r2SCAN gives BaPdAg₂In₄ (space group No. 166) an unscreened plasma frequency of 4.98 eV, an rms Fermi velocity ⟨v_F²⟩^(1/2) of 7.64 ×10⁵ m/s, an electrical resistivity times electron MFP of 16.1 ×10⁻¹⁶ Ω m², an ω_p,min of 1.99 eV, a maximum plasma frequency of 5.93 eV and a best-axis ρλ of 11.7 ×10⁻¹⁶ Ω m².
r2SCAN gives WFe₃Ir₄ (space group No. 12) an unscreened plasma frequency of 4.46 eV, an rms Fermi velocity ⟨v_F²⟩^(1/2) of 4.14 ×10⁵ m/s, an electrical resistivity times electron MFP of 11.8 ×10⁻¹⁶ Ω m², an ω_p,min of 3.92 eV, a maximum plasma frequency of 4.93 eV and a best-axis ρλ of 10.1 ×10⁻¹⁶ Ω m².
r2SCAN predicts that AgZrSnS₄ (space group No. 74) has an unscreened plasma frequency of 2.41 eV, an rms Fermi velocity ⟨v_F²⟩^(1/2) of 4.00 ×10⁵ m/s, an electrical resistivity times electron MFP of 38.3 ×10⁻¹⁶ Ω m², an ω_p,min of 1.75 eV, a maximum plasma frequency of 3.07 eV and a best-axis ρλ of 27.6 ×10⁻¹⁶ Ω m².
r2SCAN gives VCoNi₂ (space group No. 119) an unscreened plasma frequency of 3.95 eV, an rms Fermi velocity ⟨v_F²⟩^(1/2) of 3.08 ×10⁵ m/s, an electrical resistivity times electron MFP of 11.0 ×10⁻¹⁶ Ω m², an ω_p,min of 3.81 eV, a maximum plasma frequency of 4.01 eV and a best-axis ρλ of 10.7 ×10⁻¹⁶ Ω m².
r2SCAN gives V4ZnC2S (space group P-6m2) an unscreened plasma frequency of 3.29 eV, an rms Fermi velocity ⟨v_F²⟩^(1/2) of 2.56 ×10⁵ m/s, an electrical resistivity times electron MFP of 13.0 ×10⁻¹⁶ Ω m², an ω_p,min of 3.23 eV, a maximum plasma frequency of 3.32 eV and a best-axis ρλ of 12.6 ×10⁻¹⁶ Ω m².
r2SCAN gives La2BC2 (space group I4/mmm) an unscreened plasma frequency of 4.21 eV, an rms Fermi velocity ⟨v_F²⟩^(1/2) of 6.48 ×10⁵ m/s, an electrical resistivity times electron MFP of 18.7 ×10⁻¹⁶ Ω m², an ω_p,min of 3.59 eV, a maximum plasma frequency of 5.24 eV and a best-axis ρλ of 12.0 ×10⁻¹⁶ Ω m².
r2SCAN gives Pd3AgBi (space group P21/m) an unscreened plasma frequency of 4.65 eV, an rms Fermi velocity ⟨v_F²⟩^(1/2) of 5.82 ×10⁵ m/s, an electrical resistivity times electron MFP of 13.8 ×10⁻¹⁶ Ω m², an ω_p,min of 4.09 eV, a maximum plasma frequency of 5.23 eV and a best-axis ρλ of 11.5 ×10⁻¹⁶ Ω m².
r2SCAN gives Gd₂YMg₃Rh₂Pd (space group No. 38) an unscreened plasma frequency of 2.61 eV, an rms Fermi velocity ⟨v_F²⟩^(1/2) of 2.76 ×10⁵ m/s, an electrical resistivity times electron MFP of 22.4 ×10⁻¹⁶ Ω m², an ω_p,min of 2.26 eV, a maximum plasma frequency of 3.11 eV and a best-axis ρλ of 15.9 ×10⁻¹⁶ Ω m².
r2SCAN predicts that LaMgAg₂ (space group No. 38) has an unscreened plasma frequency of 4.15 eV, an rms Fermi velocity ⟨v_F²⟩^(1/2) of 4.46 ×10⁵ m/s, an electrical resistivity times electron MFP of 14.0 ×10⁻¹⁶ Ω m², an ω_p,min of 2.91 eV, a maximum plasma frequency of 4.74 eV and a best-axis ρλ of 11.6 ×10⁻¹⁶ Ω m².
r2SCAN gives In₈Ga₂Sn (space group No. 12) an unscreened plasma frequency of 7.38 eV, an rms Fermi velocity ⟨v_F²⟩^(1/2) of 10.8 ×10⁵ m/s, an electrical resistivity times electron MFP of 10.3 ×10⁻¹⁶ Ω m², an ω_p,min of 7.15 eV, a maximum plasma frequency of 7.73 eV and a best-axis ρλ of 9.72 ×10⁻¹⁶ Ω m².
r2SCAN+rVV10 gives Rb3Y2HfS6 (space group C2/m) an unscreened plasma frequency of 2.13 eV, an rms Fermi velocity ⟨v_F²⟩^(1/2) of 3.57 ×10⁵ m/s, an electrical resistivity times electron MFP of 41.3 ×10⁻¹⁶ Ω m², an ω_p,min of 1.35 eV, a maximum plasma frequency of 2.44 eV and a best-axis ρλ of 31.9 ×10⁻¹⁶ Ω m².
r2SCAN gives Y₅Ir₂Ga (space group No. 140) an unscreened plasma frequency of 2.33 eV, an rms Fermi velocity ⟨v_F²⟩^(1/2) of 2.44 ×10⁵ m/s, an electrical resistivity times electron MFP of 24.4 ×10⁻¹⁶ Ω m², an ω_p,min of 2.20 eV, a maximum plasma frequency of 2.56 eV and a best-axis ρλ of 20.3 ×10⁻¹⁶ Ω m².
r2SCAN predicts that Mn2Fe5AlB2 (space group P4/mbm) has an unscreened plasma frequency of 1.66 eV, an rms Fermi velocity ⟨v_F²⟩^(1/2) of 2.50 ×10⁵ m/s, an electrical resistivity times electron MFP of 47.0 ×10⁻¹⁶ Ω m², an ω_p,min of 1.26 eV, a maximum plasma frequency of 1.82 eV and a best-axis ρλ of 41.5 ×10⁻¹⁶ Ω m².
r2SCAN gives Ag₃AuF₁₂ (space group No. 2) an unscreened plasma frequency of 0.41 eV, an rms Fermi velocity ⟨v_F²⟩^(1/2) of 1.19 ×10⁵ m/s, an electrical resistivity times electron MFP of 414 ×10⁻¹⁶ Ω m², an ω_p,min of 0.29 eV, a maximum plasma frequency of 0.55 eV and a best-axis ρλ of 280 ×10⁻¹⁶ Ω m².
r2SCAN predicts that LaRuIn (space group No. 62) has an unscreened plasma frequency of 2.87 eV, an rms Fermi velocity ⟨v_F²⟩^(1/2) of 3.87 ×10⁵ m/s, an electrical resistivity times electron MFP of 24.6 ×10⁻¹⁶ Ω m², an ω_p,min of 2.29 eV, a maximum plasma frequency of 3.13 eV and a best-axis ρλ of 19.4 ×10⁻¹⁶ Ω m².
r2SCAN predicts that SrCo₂Si (space group No. 194) has an unscreened plasma frequency of 4.03 eV, an rms Fermi velocity ⟨v_F²⟩^(1/2) of 7.55 ×10⁵ m/s, an electrical resistivity times electron MFP of 25.0 ×10⁻¹⁶ Ω m², an ω_p,min of 0.09 eV, a maximum plasma frequency of 4.93 eV and a best-axis ρλ of 16.7 ×10⁻¹⁶ Ω m².
r2SCAN gives Sr₂Ag₁₅Zn₂ (space group No. 166) an unscreened plasma frequency of 5.01 eV, an rms Fermi velocity ⟨v_F²⟩^(1/2) of 7.49 ×10⁵ m/s, an electrical resistivity times electron MFP of 15.8 ×10⁻¹⁶ Ω m², an ω_p,min of 4.57 eV, a maximum plasma frequency of 5.79 eV and a best-axis ρλ of 12.7 ×10⁻¹⁶ Ω m².
r2SCAN gives Y₃Pd₂AgIn₃ (space group No. 189) an unscreened plasma frequency of 3.62 eV, an rms Fermi velocity ⟨v_F²⟩^(1/2) of 4.62 ×10⁵ m/s, an electrical resistivity times electron MFP of 19.9 ×10⁻¹⁶ Ω m², an ω_p,min of 2.81 eV, a maximum plasma frequency of 4.86 eV and a best-axis ρλ of 12.0 ×10⁻¹⁶ Ω m².
r2SCAN gives Ni₂IrPdSi₂ (space group No. 99) an unscreened plasma frequency of 3.68 eV, an rms Fermi velocity ⟨v_F²⟩^(1/2) of 4.40 ×10⁵ m/s, an electrical resistivity times electron MFP of 16.8 ×10⁻¹⁶ Ω m², an ω_p,min of 3.32 eV, a maximum plasma frequency of 3.85 eV and a best-axis ρλ of 15.8 ×10⁻¹⁶ Ω m².
r2SCAN+rVV10 gives AuTe2Br (space group Cm) an unscreened plasma frequency of 0.88 eV, an rms Fermi velocity ⟨v_F²⟩^(1/2) of 3.61 ×10⁵ m/s, an electrical resistivity times electron MFP of 243 ×10⁻¹⁶ Ω m², an ω_p,min of 0.38 eV, a maximum plasma frequency of 1.10 eV and a best-axis ρλ of 175 ×10⁻¹⁶ Ω m².
r2SCAN predicts that La₂Ag₃Ga₄Al (space group No. 115) has an unscreened plasma frequency of 4.61 eV, an rms Fermi velocity ⟨v_F²⟩^(1/2) of 6.58 ×10⁵ m/s, an electrical resistivity times electron MFP of 16.3 ×10⁻¹⁶ Ω m², an ω_p,min of 3.53 eV, a maximum plasma frequency of 5.06 eV and a best-axis ρλ of 13.6 ×10⁻¹⁶ Ω m².
r2SCAN gives Sr5Zn2Bi (space group I4/mcm) an unscreened plasma frequency of 2.13 eV, an rms Fermi velocity ⟨v_F²⟩^(1/2) of 2.90 ×10⁵ m/s, an electrical resistivity times electron MFP of 36.1 ×10⁻¹⁶ Ω m², an ω_p,min of 1.50 eV, a maximum plasma frequency of 2.38 eV and a best-axis ρλ of 31.0 ×10⁻¹⁶ Ω m².
r2SCAN predicts that La₂TaMoN₅ (space group No. 4) has an unscreened plasma frequency of 0.78 eV, an rms Fermi velocity ⟨v_F²⟩^(1/2) of 1.66 ×10⁵ m/s, an electrical resistivity times electron MFP of 142 ×10⁻¹⁶ Ω m², an ω_p,min of 0.53 eV, a maximum plasma frequency of 1.04 eV and a best-axis ρλ of 82.1 ×10⁻¹⁶ Ω m².
r2SCAN gives Ta₅Cu₄Si₄ (space group No. 87) an unscreened plasma frequency of 2.65 eV, an rms Fermi velocity ⟨v_F²⟩^(1/2) of 3.91 ×10⁵ m/s, an electrical resistivity times electron MFP of 28.4 ×10⁻¹⁶ Ω m², an ω_p,min of 2.48 eV, a maximum plasma frequency of 2.97 eV and a best-axis ρλ of 23.5 ×10⁻¹⁶ Ω m².